DFT results

* double perovskite Cs₂AgFeBr₆: r2SCAN+U+rVV10 DOS effective mass m_d* of the conduction band 1.6 mₑ, effective density of states in the conduction band at 300 K 5.2e+19 cm^-3, energy offset of the next same-spin conduction band 0.19 eV, hole eff. mass 0.58 mₑ, density-of-states mass m_d* for holes 1.3 mₑ, effective density of states in the valence band at 300 K 3.9e+19 cm^-3
* tetragonal Sr₂MnNbO₆ (space group I4/mmm): r2SCAN+U DOS effective mass m_d* of the conduction band 2.2 mₑ, effective density of states in the conduction band at 300 K 8.2e+19 cm^-3, energy offset of the next same-spin conduction band 0.82 eV, hole eff. mass 0.72 mₑ, density-of-states mass m_d* for holes 1.6 mₑ, effective density of states in the valence band at 300 K 5.3e+19 cm^-3
* orthorhombic YMgO(BO₃) (space group Pnma): DFT-r2SCAN DOS effective mass m_d* of the conduction band 0.62 mₑ, effective density of states in the conduction band at 300 K 1.2e+19 cm^-3, energy of the next conduction band above the lowest one 0.36 eV, hole eff. mass 2.8 mₑ, density-of-states mass m_d* for holes 2.7 mₑ, effective density of states in the valence band at 300 K 1.1e+20 cm^-3
* monoclinic MgAu(SeO₃)₂ (space group C2/m): DFT-r2SCAN DOS effective mass m_d* of the conduction band 7.8 mₑ, effective density of states in the conduction band at 300 K 5.5e+20 cm^-3, energy offset of the next same-spin conduction band 1.94 eV, hole eff. mass 6.7 mₑ, density-of-states mass m_d* for holes 12 mₑ, effective density of states in the valence band at 300 K 1.1e+21 cm^-3
* hexagonal Rb₂GeF₆ (space group P6₃mc): DFT-r2SCAN DOS effective mass m_d* of the conduction band 0.61 mₑ, effective density of states in the conduction band at 300 K 1.2e+19 cm^-3, energy of the next conduction band above the lowest one 0.99 eV, hole eff. mass 29 mₑ, density-of-states mass m_d* for holes 30 mₑ, effective density of states in the valence band at 300 K 4.2e+21 cm^-3
* orthorhombic RbFeCl₄ (space group Pnma): r2SCAN+U+rVV10 DOS effective mass m_d* of the conduction band 27 mₑ, effective density of states in the conduction band at 300 K 3.5e+21 cm^-3, energy offset of the next same-spin conduction band 0.00 eV, hole eff. mass 2.2 mₑ, density-of-states mass m_d* for holes 4.7 mₑ, effective density of states in the valence band at 300 K 2.5e+20 cm^-3
* tetragonal MgCdGa₄S₈ (space group P4̄): DFT-r2SCAN DOS effective mass m_d* of the conduction band 0.26 mₑ, effective density of states in the conduction band at 300 K 3.4e+18 cm^-3, energy of the next conduction band above the lowest one 0.80 eV, hole eff. mass 1.6 mₑ, density-of-states mass m_d* for holes 3.5 mₑ, effective density of states in the valence band at 300 K 1.6e+20 cm^-3
* orthorhombic KBa₂NpS₅ (space group Immm): r2SCAN+rVV10 DOS effective mass m_d* of the conduction band 5.8 mₑ, effective density of states in the conduction band at 300 K 3.5e+20 cm^-3, energy offset of the next same-spin conduction band 0.07 eV, hole eff. mass 2.8 mₑ, density-of-states mass m_d* for holes 4.9 mₑ, effective density of states in the valence band at 300 K 2.7e+20 cm^-3
* tetragonal Cu₂BeSiS₄ (space group I4̄2m): DFT-r2SCAN DOS effective mass m_d* of the conduction band 0.92 mₑ, effective density of states in the conduction band at 300 K 2.2e+19 cm^-3, energy of the next conduction band above the lowest one 0.07 eV, hole eff. mass 0.90 mₑ, density-of-states mass m_d* for holes 1.8 mₑ, effective density of states in the valence band at 300 K 5.9e+19 cm^-3
* C13H8N4S4 (space group C2/c): r2SCAN+rVV10 DOS effective mass m_d* of the conduction band 2.5 mₑ, effective density of states in the conduction band at 300 K 1e+20 cm^-3, energy of the next conduction band above the lowest one 0.00 eV, hole eff. mass 7.1 mₑ, density-of-states mass m_d* for holes 7.3 mₑ, effective density of states in the valence band at 300 K 4.9e+20 cm^-3
* monoclinic YScO₂(O₂) (space group Cm): DFT-r2SCAN DOS effective mass m_d* of the conduction band 6.4 mₑ, effective density of states in the conduction band at 300 K 4e+20 cm^-3, energy of the next conduction band above the lowest one 0.15 eV, hole eff. mass 2.1 mₑ, density-of-states mass m_d* for holes 3.9 mₑ, effective density of states in the valence band at 300 K 1.9e+20 cm^-3
* rhombohedral GeTa(PO₄)₃ (space group R3c): DFT-r2SCAN DOS effective mass m_d* of the conduction band 7.2 mₑ, effective density of states in the conduction band at 300 K 4.8e+20 cm^-3, energy of the next conduction band above the lowest one 0.07 eV, hole eff. mass 3.1 mₑ, density-of-states mass m_d* for holes 2.8 mₑ, effective density of states in the valence band at 300 K 1.2e+20 cm^-3
* rhombohedral RaCo₂(AsO₄)₂ (space group R3̄): r2SCAN+U DOS effective mass m_d* of the conduction band 0.25 mₑ, effective density of states in the conduction band at 300 K 3.1e+18 cm^-3, energy offset of the next same-spin conduction band 1.86 eV, separation between the spin-up and spin-down conduction band minima 0.19 eV, hole eff. mass 15 mₑ, density-of-states mass m_d* for holes 15 mₑ
* triclinic C₇H₅N₃O₂ (space group P1̄): r2SCAN+rVV10 DOS effective mass m_d* of the conduction band 2.5 mₑ, effective density of states in the conduction band at 300 K 9.8e+19 cm^-3, energy of the next conduction band above the lowest one 0.06 eV, hole eff. mass 3.7 mₑ, density-of-states mass m_d* for holes 4.4 mₑ, effective density of states in the valence band at 300 K 2.3e+20 cm^-3
* TbAgSe2 (space group I41md): DFT-r2SCAN DOS effective mass m_d* of the conduction band 0.23 mₑ, effective density of states in the conduction band at 300 K 2.7e+18 cm^-3, energy of the next conduction band above the lowest one 0.24 eV, hole eff. mass 0.49 mₑ, density-of-states mass m_d* for holes 1.7 mₑ, effective density of states in the valence band at 300 K 5.4e+19 cm^-3
* RaCa6O(PO4)4 (space group R-3m): DFT-r2SCAN DOS effective mass m_d* of the conduction band 0.58 mₑ, effective density of states in the conduction band at 300 K 1.1e+19 cm^-3, energy of the next conduction band above the lowest one 1.01 eV, hole eff. mass 15 mₑ, density-of-states mass m_d* for holes 25 mₑ, effective density of states in the valence band at 300 K 3.1e+21 cm^-3